We ran r2SCAN+U+rVV10 on CrPbTlCl6 (space group P312) and found that its net magnetic moment is 0.00 μB/formula unit.
We ran PBE+U on NbFeSr4O8 (space group Cmmm) and found that its net moment is 0.00 μB/formula unit.
We ran r²SCAN on Cr2VC2 (space group Cmcm) and found that its magnetic moment per formula unit is 0.00 μB.
We ran r²SCAN on Ba3AlN3 (space group P63/m) and found that its net moment is 0.00 μB/formula unit.